First-principles data

We ran r²SCAN on Tm2Si2O7 (C2/m) (at 300 K) and found that its third-order anharmonic force in classically sampled thermal configurations as a percent of the harmonic force is 13, its 100 × τ_4ph⁻¹/τ_total⁻¹ for heat-carrying modes is 11 and its percentage of lattice thermal conductivity from wave-like tunnelling is 3.